Computed values

Sn-Pb compound SnPb3 (R3m, rhombohedral) by PET-OMat-S (machine-learned potential) => cell volume V (hexagonal axes) 1004 Å³, number of atoms in the cell 24
Lu2Si4TaNbO16 (P-4m2) by DFT (PBE) => cell volume V 266.2 Å³, number of atoms in the cell 24
CuHf4N3 (R-3m) by r2SCAN meta-GGA => cell volume V (hexagonal axes, Z = 3) 315.1 Å³
In2AsSb (Cm, monoclinic) by MACE-MPA-0 (machine-learned potential) => cell volume V 262.9 Å³, number of formula units Z 2
Th-Ga compound ThGa (R-3m, rhombohedral) by rVV10+SOC (remark: doubtful: it relaxed to a cell whose proportions differ from the given one's by over 8%) => cell volume V (hexagonal axes, 6 atoms) 170.7 Å³
Zr-Ti compound ZrTi5 (P-62m, hexagonal) by r2SCAN meta-GGA => cell volume V 110.1 Å³, number of formula units Z 1
Ta-Fe-Co-Al compound Ta2FeCo3Al2 (Pn-3m, cubic) by r2SCAN meta-GGA => cell volume V 207.5 Å³, number of atoms in the cell 16
lead scandium zirconium oxide PbSc2ZrO6 (P21/c, monoclinic) by MACE-MPA-0 (machine-learned potential) => cell volume V (Z = 2) 302.0 Å³, volume per atom 15.10 Å³
niobium phosphide NbP (I41md, tetragonal) by PET-OMAD-S (machine-learned potential) => cell volume V (8 atoms) 124.6 Å³, volume per atom 15.57 Å³
nickel boride NiB4 (R-3m, rhombohedral) by DFT (PBEsol) => cell volume V (hexagonal axes) 108.1 Å³, number of atoms in the cell 15
MnFeNS (Pna21) by r2SCAN meta-GGA => cell volume V (16 atoms) 239.0 Å³, volume per atom 14.94 Å³
indium antimonide InSb (I-4m2, tetragonal) by r2SCAN meta-GGA => cell volume V 141.4 Å³, number of formula units Z 2
Y-Cu-Zn-Al compound Y2Cu3Zn8Al6 (R-3m, rhombohedral) by r2SCAN meta-GGA => cell volume V (hexagonal axes, 57 atoms) 881.2 Å³, volume per atom 15.46 Å³
Mo2CuAl5 (P4/mmm) by r2SCAN meta-GGA => cell volume V (8 atoms) 115.9 Å³
Ga2SiSe (I-42d, tetragonal) by r2SCAN meta-GGA => cell volume V 370.2 Å³, number of formula units Z 4
EuGdCuS3 (Cmcm) by r2SCAN meta-GGA => cell volume V 517.7 Å³, number of formula units Z 4